crystal, symmetry, theory, result
cubic strontium tin oxide, -, PBE, unit cell volume (Z = 1) 69.02 Å³
rhombohedral ZnK4P2, "R-3m, #166", r2SCAN, "unit cell volume (hexagonal axes, Z = 3) 716.9 Å³"
orthorhombic GaScYN3, "Imm2, #44", LDA, unit cell volume 138.2 Å³; number of formula units Z 2; volume per atom 11.52 Å³
orthorhombic Zn4Pt4In3Mg, "Pmm2, #25", PET-MAD-S 1.6 (machine-learned potential), unit cell volume 200.6 Å³; number of formula units Z 1
B2 OsTi, "Pm-3m, #221", MS2, unit cell volume 28.90 Å³; number of formula units Z 1; volume per atom 14.45 Å³
orthorhombic NiRbCsI5, "Imm2, #44", r2SCAN, unit cell volume 716.6 Å³; number of atoms in the cell 16
monoclinic Ta3TiC, "P21/m, #11", r2SCAN, unit cell volume 1226 Å³; number of atoms in the cell 80; volume per atom 15.33 Å³
orthorhombic Zr2SiAs, "Pmn21, #31", PET-MAD-S 1.6 (machine-learned potential), unit cell volume 148.1 Å³; number of atoms in the cell 8